hybrid DFT (HSE06) gives the AgGaS2(103)/AgInS2(103) interface (remark: not checked against measurements) a valence band offset of AgGaS2 with respect to AgInS2 of -0.09 eV and a conduction band offset of AgGaS2 with respect to AgInS2 of 0.73 eV.
r2SCAN+rVV10 with HSE06 band edges predicts that F-43m GaAs(110) on R-3m KLuS2(10-14) has a valence band offset of GaAs with respect to KLuS2 of 1.44 eV and a conduction band offset of GaAs with respect to KLuS2 of -0.535 eV.
r2SCAN+rVV10 with HSE06 band edges gives the MgO(100)/Sr3As4(010) interface a valence band offset of MgO with respect to Sr3As4 of -2.85 eV and a conduction band offset of MgO with respect to Sr3As4 of 2.71 eV.
r2SCAN+rVV10 with HSE06 band edges gives the MgF2(100)/CuCrO2(1-102) interface a valence band offset of MgF2 with respect to CuCrO2 of -5.27 eV and a conduction band offset of MgF2 with respect to CuCrO2 of 1.10 eV.
r2SCAN+rVV10 with HSE06 band edges gives P42/nmc Zn3P2(100) on P63/m Si3N4(10-10) a valence band offset of Zn3P2 with respect to Si3N4 of 1.43 eV and a conduction band offset of Zn3P2 with respect to Si3N4 of -3.19 eV.
r2SCAN+rVV10 with HSE06 band edges gives the hexagonal MoTe2(0001)/BaAl2O4(0001) interface a valence band offset of MoTe2 with respect to BaAl2O4 of 1.93 eV and a conduction band offset of MoTe2 with respect to BaAl2O4 of -2.49 eV.
r2SCAN+rVV10 with HSE06 band edges predicts that the MgSe(100)/As2Te3(001) interface has a valence band offset of MgSe with respect to As2Te3 of -0.56 eV and a conduction band offset of MgSe with respect to As2Te3 of 1.31 eV.
hybrid DFT (HSE06) gives the SiC(111)A [F-43m]/BP(111)B interface, lattice match 4 (remark: not checked against measurements) a valence band offset of SiC with respect to BP of -1.18 eV and a conduction band offset of SiC with respect to BP of -0.91 eV.
r2SCAN+rVV10 with HSE06 band edges predicts that Fm-3m CaS(100) on P4/nmm TmOI(001) (remark: 4f levels left out) has a valence band offset of CaS with respect to TmOI of 1.66 eV and a conduction band offset of CaS with respect to TmOI of 1.04 eV.
r2SCAN+rVV10 with HSE06 band edges gives the Rb2S(110)/CuGaSe2(110) interface a valence band offset of Rb2S with respect to CuGaSe2 of -0.690 eV and a conduction band offset of Rb2S with respect to CuGaSe2 of 0.906 eV.
r2SCAN+rVV10 with HSE06 band edges predicts that the BaH2(011)/Ba3As2O8(01-15) interface has a valence band offset of BaH2 with respect to Ba3As2O8 of 2.45 eV.
r2SCAN+rVV10 with HSE06 band edges predicts that the GaP(110)/Ba3P2O8(0001) interface has a valence band offset of GaP with respect to Ba3P2O8 of -0.120 eV and a conduction band offset of GaP with respect to Ba3P2O8 of -4.97 eV.